Task: estimate the PBEsol+DMFT at 600 K result for CaLa3Co4O12 [Im-3] (double counting: following, kelvin: 600).
Answer: smaller of the magnetic-ion shares of the valence and conduction band edge states in DMFT, taken as 0 when no gap exists or a wide band sets it 0.0 %

Task: estimate the r2SCAN result for LiV$_{2}$F$_{6}$ [P$\bar{3}$1c].
Answer: net magnetization 0.6 μ_B/atom